Computed values

| formula | symmetry | method | calculated absorption edge offset above E_g [eV] | photon energy at which the direct absorption coefficient reaches 10 μm⁻¹ [eV] | α_direct at λ = 589 nm [per μm] | η_max of an ideal 0.5 μm thick solar cell (direct transitions only) [%] |
|---|---|---|---|---|---|---|
| monoclinic Rb₃La₂CeO₆ | No. 12 | r2SCAN+U shifted to the HSE06 gap | 0.75 | 5.94 | 0.00 | 6.7 |
| orthorhombic CaScGaS₄ | No. 74 | r2SCAN shifted to the HSE06 gap | 1.53 | 3.38 | 0.54 | 15.9 |
| Na2InAsTe4 | P2/m | r2SCAN+rVV10 shifted to the HSE06 gap | 0.97 | 1.80 | 37 | 7.4 |
| orthorhombic TaS₂Br | No. 63 | r2SCAN+rVV10 shifted to the HSE06 gap | 0.01 | 2.63 | 9.2 | 32.4 |